DFT results

Task: estimate the GGA-PBEsol result for body-centered tetragonal In (-2.4% [100] uniaxial strain) (remark: doubtful: the k-mesh, or the interpolation on it, may be too coarse).
Answer: E_strained − E_unstrained 0.691 meV per atom and uniaxial tensile stress (negative in compression) -0.517 GPa

Task: estimate the SevenNet-l3i5 (machine-learned potential) result for rock-salt TaC in Fm-3m (under biaxial strain of -0.5% in the (001) plane).
Answer: E_strained − E_unstrained 1.293 meV per atom and average in-plane stress (tensile positive) -3.737 GPa

Task: estimate the SevenNet-l3i5 (machine-learned potential) result for K2TaNbO6 in P4mm (+2% biaxial strain in the (001) plane, other dimensions held).
Answer: E_strained − E_unstrained 13.95 meV per atom and average in-plane stress (tensile positive) 8.002 GPa

Task: estimate the GFN1-xTB (tight binding) result for InAl2PAs2 in I-4m2 (under biaxial strain of +1.5% in the (001) plane).
Answer: E_strained − E_unstrained 2.011 meV per atom and average in-plane stress (tensile positive) 0.906 GPa